Within r²SCAN, FePdB2 [Imma] (no spin) (remark: doubtful: it includes the strain energy of another functional's geometry) is found to have an energy relative to the ferromagnetic start of 151.9 meV per Fe atom.